Task: estimate the DFT (PBEsol) result for A-La₂O₃.
Answer: unit cell volume 79.80 Å³, number of formula units Z 1 and volume per atom 15.96 Å³

Task: estimate the r2SCAN meta-GGA result for rhombohedral Sb.
Answer: unit cell volume (hexagonal axes, 6 atoms) 189.0 Å³

Task: estimate the optB88-vdW result for 1T-HfS2 in P-3m1.
Answer: unit cell volume 66.88 Å³ and number of atoms in the cell 3

Q: What does r2SCAN meta-GGA give for tetragonal NbPd₂V in P4/mmm?
A: The unit cell volume (4 atoms) is 60.68 Å³.

Q: What does MACE-MPA-0+D3(BJ) (machine-learned potential) give for monoclinic CuH₂O₂Rb in C2?
A: The unit cell volume is 191.6 Å³ and the number of atoms in the cell is 12.

Task: estimate the r2SCAN meta-GGA result for Na4TiP2O9 in Cmme.
Answer: unit cell volume (Z = 4) 822.5 Å³

Q: What does DFT (PBEsol) give for orthorhombic SnTa₃ in Cmcm?
A: The unit cell volume is 301.0 Å³ and the number of formula units Z is 4.

Task: estimate the GFN1-xTB (tight binding) result for WZ AsGa.
Answer: unit cell volume 96.27 Å³ and number of atoms in the cell 4

Task: estimate the DFT-LDA result for tetragonal MgPdZn₂ in I4/mmm.
Answer: unit cell volume 111.7 Å³ and number of formula units Z 2

Q: What does r2SCAN+rVV10 give for rhombohedral Cl₃PbRb in R3c?
A: The unit cell volume (hexagonal axes, Z = 6) is 1003 Å³ and the volume per atom is 33.42 Å³.

Q: What does HSE06 hybrid DFT give for orthorhombic CrP in Cmcm?
A: The unit cell volume is 90.05 Å³ and the number of formula units Z is 4.

Q: What does r2SCAN+D4 give for rhombohedral BrLuO in R3̄m?
A: The unit cell volume (hexagonal axes, 18 atoms) is 359.6 Å³ and the volume per atom is 19.98 Å³.

Q: What does DFT (PBEsol) give for monoclinic Mo₃Nb₂W₆ in C2/m?
A: The unit cell volume is 349.0 Å³, the number of atoms in the cell is 22 and the volume per atom is 15.86 Å³.

Q: What does r2SCAN+rVV10 give for monoclinic BeFH in P2₁/c?
A: The unit cell volume (12 atoms) is 115.4 Å³.

Task: estimate the revTPSS result for rhombohedral CaPt₃SrZn in R3m.
Answer: unit cell volume (hexagonal axes, 18 atoms) 337.9 Å³ and volume per atom 18.77 Å³

Task: estimate the r2SCAN+U result for orthorhombic Cl₄La₃O₄Pu in Pmm2.
Answer: unit cell volume (Z = 1) 232.4 Å³ and volume per atom 19.37 Å³

Task: estimate the HSE06 hybrid DFT result for CaTaNO2 in P4mm.
Answer: unit cell volume (5 atoms) 66.86 Å³

Task: estimate the DFT-LDA result for monoclinic BiMnTe₃ in C2/m.
Answer: unit cell volume (Z = 4) 577.6 Å³ and volume per atom 28.88 Å³

Q: What does SevenNet-0 (machine-learned potential) give for cubic CSc₃Si in Pm3̄m?
A: The unit cell volume (Z = 1) is 85.09 Å³.

Task: estimate the DFT-LDA result for ε-CoSi.
Answer: unit cell volume (Z = 4) 82.92 Å³ and volume per atom 10.36 Å³

Task: estimate the r2SCAN+rVV10 result for La2CoSb3 in Ibca.
Answer: unit cell volume 2684 Å³, number of atoms in the cell 96 and volume per atom 27.96 Å³

Task: estimate the rev-vdW-DF2 result for tetragonal Ta₂Te in P4/nmm.
Answer: unit cell volume (Z = 2) 129.4 Å³

Task: estimate the DFT (PBE) result for AgBr₆Cs₂Sb double perovskite in Fm3̄m.
Answer: unit cell volume 1469 Å³ and number of formula units Z 4

Q: What does r2SCAN meta-GGA give for shandite-type Pb₂Rh₃Se₂?
A: The unit cell volume (hexagonal axes, 21 atoms) is 423.1 Å³.